Computed values

We ran r2SCAN+rVV10 on monoclinic CdAlGeAs3 (C2, no. 5) and found that its energy above competing phases is 9 meV/atom and its cohesive energy is 3.33 eV/atom.

When orthorhombic Ba3Fe2B4C4AsP (Aea2, no. 41) is calculated with r2SCAN, the energy above competing phases is 114 meV/atom and the states at Fermi level is 0.08 per eV per atom.

We ran r2SCAN+rVV10 on triclinic Rb3LiHf11Te24 (P-1, no. 2) and found that its energy above competing phases is 24 meV/atom.

When tetragonal AgCuMgSiTe4 (I-4, no. 82) is calculated with HSE06+D3 (remark: with spin-orbit coupling), the energy above competing phases is 41 meV/atom.

We ran r2SCAN+U on orthorhombic Zn2Ti2O5 (Cmc2_1, no. 36) and found that its energy above competing phases is 50 meV/atom.

When cubic NiRh3 (Pm-3m, no. 221) is calculated with r2SCAN, the energy above competing phases is 20 meV/atom and the states at Fermi level is 0.94 per eV per atom.

We ran r2SCAN on monoclinic ZnAlGeN3 (P2_1, no. 4) and found that its energy above competing phases is 17 meV/atom and its cohesive energy is 4.64 eV/atom.

When tetragonal Fe3CoAl4 (P4/mmm, no. 123) is calculated with r2SCAN, the energy above competing phases is 15 meV/atom, the cohesive energy is 4.44 eV/atom and the states at Fermi level is 0.23 per eV per atom.